Calculated properties

Formula & Space group & Method & Remark & Result \\
\hline
Tb$_4$TaAl$_{12}$ & Im-3m, No. 229 & r2SCAN & 4f moments left out & total spin moment 0.00 μB per formula unit \\
RbZnCrF6 & P312 & r2SCAN & another spin order may be lower & total spin moment 3.00 μB per formula unit \\
Zr2Hg3 & I4/mmm & PBEsol & - & total spin moment per formula unit 0.00 μB \\
CoAg & Cmmm, No. 65 & PBE & another spin order may be lower & magnetic moment 1.75 μB per formula unit \\
Sc$_2$VAlO$_6$ & R3, No. 146 & AM05 & other calculations of this phase find no net moment & magnetic moment per formula unit 2.0 μB \\
TiPt$_5$Si & P4/mmm, No. 123 & LDA & - & net moment per formula unit 0.00 μB \\
hexagonal Mn$_3$Sn & - & r2SCAN & other calculations of this phase find no net moment & net magnetic moment 11.20 μB per formula unit \\
KCu$_4$Sn$_2$ & R-3m, No. 166 & r2SCAN+rVV10 & - & total spin moment 0.00 μB per formula unit \\
Mn$_3$Al & Fm-3m, No. 225 & r2SCAN & not the ground state & total magnetic moment 5.90 μB per formula unit \\
Fe$_4$CoO$_5$ & I4/mmm, No. 139 & PBEsol & another spin order may be lower & net magnetic moment 19.0 μB/formula unit \\
NbRuN$_2$Br$_2$ & P-6m2, No. 187 & PBE & another spin order may be lower & magnetic moment 3.53 μB/formula unit \\
iron(III) tantalate (FeTaO$_4$) & I4$_1$md, No. 109 & r2SCAN+U & - & magnetic moment per formula unit 0.00 μB \\
Ag3WBr2Cl6 & C2/m & r2SCAN+U+rVV10 & - & total spin moment 1.00 μB/formula unit \\
RbMnSe$_2$ & I-4m2, No. 119 & N12 & - & total magnetic moment per formula unit 4.0 μB \\
Li$_2$Mg$_3$(CN$_2$)$_3$(N$_3$)$_2$ & C2/m, No. 12 & r2SCAN+rVV10 & - & magnetic moment 0.00 μB/formula unit \\
PtTe$_6$ & R-3, No. 148 & r2SCAN+rVV10 & - & magnetic moment 0.00 μB per formula unit \\
Sc2RuRhCo4C2 & I4/mmm & r2SCAN & another spin order may be lower & magnetic moment 4.25 μB/formula unit \\
Ta$_4$Nb$_7$AsO$_{28}$F$_4$ & Cmm2, No. 35 & HSE06 & - & magnetic moment 0.00 μB per formula unit \\
CoZn4 & P213 & r2SCAN & - & magnetic moment per formula unit 0.00 μB \\
GdNb4Se8 & P63/mmc & r2SCAN & the magnetic order is undecided & magnetic moment 7.79 μB/formula unit \\
L12 Fe3Ni & Pm-3m & r2SCAN & - & magnetic moment 9.2 μB/formula unit \\
Fe$_2$Ni & Fd-3m, No. 227 & PBE & another spin order may be lower & net moment per formula unit 4.96 μB \\
CaSc$_2$HfTe$_6$ & P-31m, No. 162 & r2SCAN+rVV10 & - & net moment per formula unit 0.00 μB \\
IrCuGa$_2$ & Cmme, No. 67 & r2SCAN & - & net moment 0.00 μB/formula unit \\